formula & space group & functional & result \\
\hline
tetragonal sodium alanate & - & r²SCAN & electron density-of-states effective mass 0.94 mₑ; effective density of states in the conduction band at 300 K 2.3e+19 cm^-3; energy separation to the next conduction band 0.11 eV; effective mass of holes 3.1 mₑ; hole DOS mass m$_{dh}$ 9.0 mₑ; N$_{V}$ (300 K) 6.8e+20 cm^-3 \\
Li$_{5}$CrCl$_{8}$ & Cmmm & r²SCAN+U & electron density-of-states effective mass 5.3 mₑ; effective density of states in the conduction band at 300 K 3.1e+20 cm^-3; E(next same-spin CB) − E(lowest CB) 0.02 eV; energy offset to the CBM of the other spin channel 1.29 eV; effective mass of holes 5.4 mₑ; hole DOS mass m$_{dh}$ 4.0 mₑ \\
CePtSb & F-43m & r²SCAN+rVV10 & electron density-of-states effective mass 0.10 mₑ; effective density of states in the conduction band at 300 K 8.5e+17 cm^-3; E(next same-spin CB) − E(lowest CB) 0.54 eV; energy offset to the CBM of the other spin channel 0.12 eV; effective mass of holes 2.7 mₑ; hole DOS mass m$_{dh}$ 9.2 mₑ \\
C$_{9}$H$_{16}$N$_{2}$O$_{7}$S & P2$_{1}$ & r²SCAN+rVV10 & electron density-of-states effective mass 6.1 mₑ; effective density of states in the conduction band at 300 K 3.7e+20 cm^-3; energy separation to the next conduction band 0.00 eV; effective mass of holes 7.0 mₑ; hole DOS mass m$_{dh}$ 7.3 mₑ; N$_{V}$ (300 K) 4.9e+20 cm^-3 \\
Pr2W2O9 & P21/c & r²SCAN & electron density-of-states effective mass 9.9 mₑ; effective density of states in the conduction band at 300 K 7.8e+20 cm^-3; energy separation to the next conduction band 0.00 eV; effective mass of holes 5.6 mₑ; hole DOS mass m$_{dh}$ 9.8 mₑ; N$_{V}$ (300 K) 7.7e+20 cm^-3 \\
Rb$_{2}$PbBe$_{2}$F$_{8}$ & R-3m & r²SCAN & electron density-of-states effective mass 3.3 mₑ; effective density of states in the conduction band at 300 K 1.5e+20 cm^-3; energy separation to the next conduction band 0.79 eV; effective mass of holes 5.9 mₑ; hole DOS mass m$_{dh}$ 14 mₑ; N$_{V}$ (300 K) 1.3e+21 cm^-3 \\
CsBeVO4 & Pnma & r²SCAN & electron density-of-states effective mass 2.9 mₑ; effective density of states in the conduction band at 300 K 1.2e+20 cm^-3; energy separation to the next conduction band 0.02 eV; effective mass of holes 1.9 mₑ; hole DOS mass m$_{dh}$ 4.7 mₑ; N$_{V}$ (300 K) 2.6e+20 cm^-3 \\
NaIn$_{2}$SbO$_{6}$ & R3 & r²SCAN & electron density-of-states effective mass 0.26 mₑ; effective density of states in the conduction band at 300 K 3.4e+18 cm^-3; energy separation to the next conduction band 4.40 eV; effective mass of holes 5.5 mₑ; hole DOS mass m$_{dh}$ 15 mₑ; N$_{V}$ (300 K) 1.4e+21 cm^-3 \\
Cs2RbCa2Cl7 & I4/mmm & r²SCAN+rVV10 & electron density-of-states effective mass 0.45 mₑ; effective density of states in the conduction band at 300 K 7.6e+18 cm^-3; energy separation to the next conduction band 0.25 eV; effective mass of holes 6.2 mₑ; hole DOS mass m$_{dh}$ 11 mₑ; N$_{V}$ (300 K) 9.2e+20 cm^-3 \\
C$_{8}$H$_{8}$Cl$_{3}$N$_{3}$O$_{4}$S$_{2}$ & P-1 & r²SCAN+rVV10 & electron density-of-states effective mass 13 mₑ; effective density of states in the conduction band at 300 K 1.2e+21 cm^-3; energy separation to the next conduction band 0.00 eV; effective mass of holes 20 mₑ; hole DOS mass m$_{dh}$ 9.8 mₑ; N$_{V}$ (300 K) 7.7e+20 cm^-3 \\
CsThS$_{2}$F & P2$_{1}$/m & r²SCAN+rVV10 & electron density-of-states effective mass 2.5 mₑ; effective density of states in the conduction band at 300 K 1e+20 cm^-3; energy separation to the next conduction band 0.21 eV; effective mass of holes 3.4 mₑ; hole DOS mass m$_{dh}$ 7.3 mₑ; N$_{V}$ (300 K) 5e+20 cm^-3 \\
A-site-ordered perovskite DyCu3Fe4O12 & - & r²SCAN+U & electron density-of-states effective mass 28 mₑ; effective density of states in the conduction band at 300 K 3.7e+21 cm^-3; E(next same-spin CB) − E(lowest CB) 0.00 eV; effective mass of holes 2.3 mₑ; hole DOS mass m$_{dh}$ 4.6 mₑ; N$_{V}$ (300 K) 2.5e+20 cm^-3 \\
Sr$_{3}$Ga$_{10}$TiO$_{20}$ & C2/m & r²SCAN & electron density-of-states effective mass 6.2 mₑ; effective density of states in the conduction band at 300 K 3.8e+20 cm^-3; energy separation to the next conduction band 0.25 eV; effective mass of holes 4.6 mₑ; hole DOS mass m$_{dh}$ 9.3 mₑ; N$_{V}$ (300 K) 7.1e+20 cm^-3 \\
RaCuSF & P4/nmm & r²SCAN & electron density-of-states effective mass 0.58 mₑ; effective density of states in the conduction band at 300 K 1.1e+19 cm^-3; energy separation to the next conduction band 0.05 eV; effective mass of holes 1.3 mₑ; hole DOS mass m$_{dh}$ 4.4 mₑ; N$_{V}$ (300 K) 2.3e+20 cm^-3 \\
CoPaI$_{6}$ & P-31m & r²SCAN+U+rVV10 & electron density-of-states effective mass 9.1 mₑ; effective density of states in the conduction band at 300 K 6.9e+20 cm^-3; E(next same-spin CB) − E(lowest CB) 0.04 eV; effective mass of holes 14 mₑ; hole DOS mass m$_{dh}$ 9.6 mₑ; N$_{V}$ (300 K) 7.4e+20 cm^-3 \\
YTh$_{3}$O$_{8}$ & C2/m & r²SCAN & electron density-of-states effective mass 3.4 mₑ; effective density of states in the conduction band at 300 K 1.6e+20 cm^-3; E(next same-spin CB) − E(lowest CB) 4.08 eV; energy offset to the CBM of the other spin channel 4.05 eV; effective mass of holes 3.0 mₑ; hole DOS mass m$_{dh}$ 3.6 mₑ \\
Fr$_{2}$HgF$_{6}$ & Fm-3m & r²SCAN & electron density-of-states effective mass 8.0 mₑ; effective density of states in the conduction band at 300 K 5.7e+20 cm^-3; E(next same-spin CB) − E(lowest CB) 0.00 eV; effective mass of holes 22 mₑ; hole DOS mass m$_{dh}$ 14 mₑ; N$_{V}$ (300 K) 1.3e+21 cm^-3 \\
LaAu$_{3}$F$_{12}$ & R-3c & r²SCAN & electron density-of-states effective mass 16 mₑ; effective density of states in the conduction band at 300 K 1.7e+21 cm^-3; energy separation to the next conduction band 0.00 eV; effective mass of holes 14 mₑ; hole DOS mass m$_{dh}$ 14 mₑ; N$_{V}$ (300 K) 1.3e+21 cm^-3 \\
RbCaCeBr$_{6}$ & P-31c & r²SCAN+U & electron density-of-states effective mass 32 mₑ; effective density of states in the conduction band at 300 K 4.5e+21 cm^-3; E(next same-spin CB) − E(lowest CB) 0.00 eV; energy offset to the CBM of the other spin channel 0.86 eV; hole DOS mass m$_{dh}$ 22 mₑ; N$_{V}$ (300 K) 2.7e+21 cm^-3 \\
Gd$_{7}$CoI$_{12}$ & P1 & r²SCAN+rVV10 & electron density-of-states effective mass 8.2 mₑ; effective density of states in the conduction band at 300 K 5.9e+20 cm^-3; E(next same-spin CB) − E(lowest CB) 0.04 eV; energy offset to the CBM of the other spin channel 0.06 eV; effective mass of holes 3.8 mₑ; hole DOS mass m$_{dh}$ 3.2 mₑ \\
EuZnCl4 & I41/a & r²SCAN+rVV10 & electron density-of-states effective mass 0.32 mₑ; effective density of states in the conduction band at 300 K 4.6e+18 cm^-3; E(next same-spin CB) − E(lowest CB) 0.97 eV; energy offset to the CBM of the other spin channel 0.15 eV; separation of the two highest valence bands in the VBM spin channel 0.00 eV \\
BaLa$_{2}$ZnS$_{5}$ & I4/mcm & r²SCAN & electron density-of-states effective mass 0.60 mₑ; effective density of states in the conduction band at 300 K 1.2e+19 cm^-3; energy separation to the next conduction band 0.82 eV; effective mass of holes 0.84 mₑ; hole DOS mass m$_{dh}$ 1.0 mₑ; N$_{V}$ (300 K) 2.6e+19 cm^-3 \\
SrLaMgNbO$_{6}$ & I-4 & r²SCAN & electron density-of-states effective mass 4.3 mₑ; effective density of states in the conduction band at 300 K 2.2e+20 cm^-3; energy separation to the next conduction band 0.19 eV; effective mass of holes 2.6 mₑ; hole DOS mass m$_{dh}$ 5.0 mₑ; N$_{V}$ (300 K) 2.8e+20 cm^-3 \\
Cs$_{2}$NaMoCl$_{6}$ double perovskite & Fm-3m & r²SCAN+U+rVV10 & electron density-of-states effective mass 1.1 mₑ; effective density of states in the conduction band at 300 K 3e+19 cm^-3; E(next same-spin CB) − E(lowest CB) 0.23 eV; effective mass of holes 2.8 mₑ; hole DOS mass m$_{dh}$ 3.7 mₑ; N$_{V}$ (300 K) 1.8e+20 cm^-3 \\
TlH$_{2}$Br$_{3}$ & C2/c & r²SCAN+rVV10 & electron density-of-states effective mass 1.0 mₑ; effective density of states in the conduction band at 300 K 2.6e+19 cm^-3; energy separation to the next conduction band 0.52 eV; effective mass of holes 2.5 mₑ; hole DOS mass m$_{dh}$ 3.2 mₑ; N$_{V}$ (300 K) 1.4e+20 cm^-3 \\
V7Sb3O24 & P1 & r²SCAN+U & electron density-of-states effective mass 5.3 mₑ; effective density of states in the conduction band at 300 K 3.1e+20 cm^-3; E(next same-spin CB) − E(lowest CB) 0.12 eV; energy offset to the CBM of the other spin channel 0.14 eV; effective mass of holes 36 mₑ; hole DOS mass m$_{dh}$ 11 mₑ \\
NaPbVO4 & P21/m & r²SCAN+rVV10 & electron density-of-states effective mass 3.3 mₑ; effective density of states in the conduction band at 300 K 1.5e+20 cm^-3; energy separation to the next conduction band 0.08 eV; effective mass of holes 1.9 mₑ; hole DOS mass m$_{dh}$ 3.4 mₑ; N$_{V}$ (300 K) 1.5e+20 cm^-3 \\
RbInAs$_{2}$O$_{7}$ & P-1 & r²SCAN & electron density-of-states effective mass 0.44 mₑ; effective density of states in the conduction band at 300 K 7.4e+18 cm^-3; energy separation to the next conduction band 1.47 eV; effective mass of holes 35 mₑ; hole DOS mass m$_{dh}$ 16 mₑ; N$_{V}$ (300 K) 1.7e+21 cm^-3 \\
TlSrUBr6 & P-31c & r²SCAN+U & electron density-of-states effective mass 2.7 mₑ; effective density of states in the conduction band at 300 K 1.1e+20 cm^-3; E(next same-spin CB) − E(lowest CB) 0.00 eV; energy offset to the CBM of the other spin channel 0.35 eV; hole DOS mass m$_{dh}$ 28 mₑ; N$_{V}$ (300 K) 3.8e+21 cm^-3 \\
La3GdO4Cl4 & Pmm2 & r²SCAN & electron density-of-states effective mass 2.6 mₑ; effective density of states in the conduction band at 300 K 1e+20 cm^-3; E(next same-spin CB) − E(lowest CB) 0.03 eV; effective mass of holes 2.5 mₑ; hole DOS mass m$_{dh}$ 4.4 mₑ; N$_{V}$ (300 K) 2.3e+20 cm^-3 \\
ordered Rb$_{0.5}$Na$_{0.5}$CaCl$_3$ & R3, No. 146 & r²SCAN+rVV10 & electron density-of-states effective mass 0.45 mₑ; effective density of states in the conduction band at 300 K 7.7e+18 cm^-3; energy separation to the next conduction band 0.62 eV; effective mass of holes 5.4 mₑ; hole DOS mass m$_{dh}$ 11 mₑ; N$_{V}$ (300 K) 8.9e+20 cm^-3 \\
CaHgGa2Br8 & R-3 & r²SCAN+rVV10 & electron density-of-states effective mass 4.6 mₑ; effective density of states in the conduction band at 300 K 2.5e+20 cm^-3; energy separation to the next conduction band 0.01 eV; effective mass of holes 7.9 mₑ; hole DOS mass m$_{dh}$ 14 mₑ; N$_{V}$ (300 K) 1.3e+21 cm^-3 \\